| crystal | symmetry | system | functional | remark | result |
|---|---|---|---|---|---|
| BaAg2SnSb2 | P-3m1 | - | r²SCAN+rVV10 | - | calculated bandgap energy 0.00 eV |
| GaCr4N3 | No. 63 | - | DFT-r2SCAN | - | heat of formation -0.66 eV per atom |
| TiPt3Li2 | No. 65 | - | DFT-HSE06 | without LO-TO splitting | top zone-centre optical mode 466 cm^-1 |
| CsCl-type FeCo | - | dilute Te solute | DFT-r2SCAN | it replaces Fe; with a chemical potential of -0.43 eV for the replaced atom | solution energy relative to the elemental solute 1.65 eV |
| ordered LaIn0.5Al2.5 | No. 38 | - | DFT-r2SCAN | - | optical dielectric constant (real part, 633 nm) -7.7; ε2 at 633 nm 30 |
| GaCrO3 | No. 12 | - | HSEsol | - | magnetic moment per atom 0.00 μB/atom |
| LiTlSrCl4 | No. 11 | - | r²SCAN+rVV10 | - | mean Bader basin volume V_Bader of Li 3.3 Å^3; mean Bader basin volume V_Bader of Tl 31.9 Å^3; mean Bader basin volume V_Bader of Sr 18.7 Å^3; mean Bader basin volume V_Bader of Cl 32.7 Å^3 |
| MnPd6Ge | No. 123 | - | DFT-r2SCAN | - | Mn-site Vzz 0.42 ×10²¹ V/m²; electric field gradient asymmetry η at the manganese nucleus 0.00; absolute value of the nuclear quadrupole coupling constant of manganese 3.38 MHz; highest Mn NQR frequency 1.01 MHz; Ge-site Vzz -0.79 ×10²¹ V/m²; electric field gradient asymmetry η at the germanium nucleus 0.00 |
| ordered Hf0.5Zr0.5O2 | No. 7 | Sr substituting for Hf complexed with La substituting for Zr, ordered alloy | DFT-HSE06 | the host may rearrange around La_Zr–Sr_Hf(+1) | (0/+1) charge transition level above the VBM 0.61 eV; (0/+1) charge transition level below the CBM 4.97 eV |
| Y4CSe3 | No. 65 | - | DFT-r2SCAN | - | interband ε2 at 0.5 eV 36; interband ε2 at 0.75 eV 16; interband ε2 at 1 eV 9.0; interband ε2 at 1.25 eV 4.6; interband ε2 at 1.5 eV 5.6; interband ε2 at 2 eV 4.7 |
| Cs2PaU2S6 | No. 12 | - | r²SCAN+rVV10 | - | mean Bader basin volume V_Bader of Cs 37.9 Å^3; mean Bader basin volume V_Bader of Pa 20.6 Å^3; mean Bader basin volume V_Bader of U 21.3 Å^3; mean Bader basin volume V_Bader of S 32.9 Å^3 |
| WC-type chromium monocarbide | - | - | DFT-r2SCAN | - | Cr-site Vzz -3.89 ×10²¹ V/m²; electric field gradient asymmetry η at the chromium nucleus 0.00; absolute value of the nuclear quadrupole coupling constant of chromium 14.1 MHz; highest Cr NQR frequency 7.05 MHz; C-site Vzz -0.13 ×10²¹ V/m²; electric field gradient asymmetry η at the carbon nucleus 0.00 |
| Ba2P2Se6 (barium hexaselenodiphosphate(IV)) | No. 14 | 600 K | r²SCAN+rVV10 | - | κph 0.58 W/m·K; κL (isotopically pure) 0.58 W/m·K; lattice thermal conductivity at a crystallite size of 100 nm 0.49 W/m·K; lattice thermal diffusivity (D_lat) 0.41 mm²/s; CV/V 1.41 MJ/(m³ K); anharmonic phonon line width in % of frequency (heat-capacity-weighted average) 5.4 |
| Ca5Pt2Au2 | Cmce | - | DFT-r2SCAN | - | optical dielectric constant (real part, 633 nm) -4.6; ε2 at 633 nm 12 |
| Cm2Br5 | P21/m | - | r²SCAN+rVV10 | - | average QTAIM charge on Cm 1.68 e; average QTAIM charge of Br -0.67 e |
| CuPdSbS3 | No. 19 | - | DFT-r2SCAN | - | average volume per atom 20.1 Å³/atom |
| YRhPdGe2 | No. 129 | - | DFT-r2SCAN | - | calculated bandgap energy 0.00 eV |
| Sr3SmRhO6 | No. 167 | - | DFT-r2SCAN | 4f levels left out | E above hull 0.0 meV per atom; density ρ 6.38 g/cm³ |
| YInSe3 | No. 11 | - | DFT-r2SCAN | - | lattice parameter a 7.324 angstrom; lattice constant b 4.182 angstrom; unit cell dimension c 10.71 angstrom; density ρ 4.721 g/cm³; mean nearest-neighbour distance 2.658 angstrom; angle between the a and c axes of the conventional cell 109.2 deg |
| K2PtPu3O12 | No. 1 | - | DFT-HSE06 | - | calculated bandgap energy 2.12 eV |
| BaLaCoNbO6 | P1 | - | r²SCAN+U | - | Nb-site Vzz -1.07 ×10²¹ V/m²; electric field gradient asymmetry η at the niobium nucleus 0.77; absolute value of the nuclear quadrupole coupling constant of niobium 8.26 MHz; highest Nb NQR frequency 1.31 MHz |
| Al4GaN5 | R-3m | - | vdW-DF | doubtful: it includes the strain energy of another functional's geometry | heat of formation -1.12 eV per atom |
| LT-TiPtGe | - | uniaxially strained by +1.5% along [110] | DFT-r2SCAN | without LO-TO splitting | top zone-centre optical mode 249 cm^-1 |
| Ba2Ru3O10(11-1) slab | No. 12 | - | DFT-r2SCAN | - | surface energy 0.70 J m-2 |